Formula, Space group, Functional, Formation energy per atom [eV/atom]
SrCuBi intermetallic, #187, PET-OMat-S (machine-learned potential), -0.5